Simulation summary

Crystal; Space group; Functional; Result
trigonal ZnMg₃O₄; P3m1, no. 156; BLYP; "conventional cell volume 101.0 Å³; number of formula units Z 1"
trigonal In₆N₃PAs₂; P31m, no. 157; DFT (r2SCAN); conventional cell volume (Z = 1) 253.7 Å³
monoclinic ScSbTe₃; P2/m, no. 10; PBE+D3(BJ); conventional cell volume (10 atoms) 302.3 Å³
antifluorite rubidium telluride; Fm3̄m, no. 225; DFT-PBEsol; "conventional cell volume 601.1 Å³; number of formula units Z 4"
cubic Ba₃Fe₃O₁₀As; P2₁3, no. 198; r²SCAN+U; "conventional cell volume 1253 Å³; number of formula units Z 4"
Ti5Ga4; P63/mcm; DFT (r2SCAN); "conventional cell volume 286.4 Å³; number of formula units Z 2"
orthorhombic Pd₅V; Cmmm, no. 65; DFT (r2SCAN); "conventional cell volume 175.9 Å³; number of atoms in the cell 12; volume per atom 14.66 Å³"
orthorhombic manganese orthostannate; Cmmm, no. 65; DFT-PBEsol; conventional cell volume (14 atoms) 173.2 Å³
cubic Sc₄Si₃; I4̄3d, no. 220; hybrid DFT (HSE06); "conventional cell volume (28 atoms) 547.2 Å³; volume per atom 19.54 Å³"
tetragonal CoNb₂; I4/mcm, no. 140; SevenNet-0 (machine-learned potential); "conventional cell volume 188.5 Å³; number of atoms in the cell 12"
La2ZnSi2; P4/mbm; DFT (r2SCAN); "conventional cell volume (10 atoms) 241.8 Å³; volume per atom 24.18 Å³"
tetragonal Mn₄BC; I422, no. 97; HISS; "conventional cell volume 97.17 Å³; number of atoms in the cell 12"
orthorhombic SRO; Pnma, no. 62; DFT (r2SCAN); "conventional cell volume 242.6 Å³; number of atoms in the cell 20; volume per atom 12.13 Å³"
ScZr5CuTe2; Amm2; r²SCAN+rVV10; "conventional cell volume 385.4 Å³; number of atoms in the cell 18; volume per atom 21.41 Å³"
C11b Cr2Al; I4/mmm; DFT (LDA); "conventional cell volume 71.32 Å³; number of formula units Z 2"
cubic ordered Al₀.₇₅Ga₀.₂₅As; Pm3̄m, no. 221; DFT-PBE; "conventional cell volume 151.3 Å³; number of atoms in the cell 8"
cubic CaMg; Pm3̄m, no. 221; MS-B86bl; "conventional cell volume (2 atoms) 65.23 Å³; volume per atom 32.62 Å³"
monoclinic In₃₂PtSb₃₁; Cm, no. 8; r²SCAN+rVV10; "conventional cell volume 4406 Å³; number of atoms in the cell 128"
CaLaCuGa; F-43m; DFT (LDA); "conventional cell volume 362.3 Å³; number of atoms in the cell 16"
tetragonal ordered Sn₀.₁₂₅Ge₀.₇₅Si₀.₁₂₅; I4̄, no. 82; PET-OMat-S (machine-learned potential); "conventional cell volume 397.1 Å³; number of atoms in the cell 16; volume per atom 24.82 Å³"
hexagonal Co₃CeB₂; P6/mmm, no. 191; GAM; conventional cell volume (Z = 1) 64.66 Å³
cubic Mg₂KCsF₆; Fm3̄m, no. 225; DFT (r2SCAN); "conventional cell volume 551.6 Å³; number of formula units Z 4"
rock-salt YSe; Fm-3m; MACE-MPA-0 (machine-learned potential); conventional cell volume (Z = 4) 192.7 Å³
Ti2NbCN2; Imm2; PET-MAD-S 1.6 (machine-learned potential); conventional cell volume (12 atoms) 122.9 Å³
tetragonal V₃HfN₄; P4/mmm, no. 123; DFT-PBE; "conventional cell volume 77.48 Å³; number of formula units Z 1"
rhombohedral Ir₃Ti; R3̄m, no. 166; DFT (LDA); conventional cell volume (hexagonal axes, 12 atoms) 165.9 Å³
cubic tungsten; Im3̄m, no. 229; DFT-PBEsol; "conventional cell volume 31.45 Å³; number of atoms in the cell 2"
Ti2C; P-3m1; r²SCAN+SOC; conventional cell volume (Z = 1) 39.84 Å³
CaGa2SnN4; I-42m; DFT (r2SCAN); "conventional cell volume 219.7 Å³; number of atoms in the cell 16"
cubic Ru₄CrV₃; Im3̄m, no. 229; DFT (r2SCAN); "conventional cell volume 214.4 Å³; number of formula units Z 2"
trigonal LuYO₃; P3m1, no. 156; DFT-PBE; conventional cell volume (Z = 1) 66.83 Å³
tetragonal NiPt₂Fe; P4/mmm, no. 123; DFT (LDA); "conventional cell volume 51.55 Å³; number of formula units Z 1"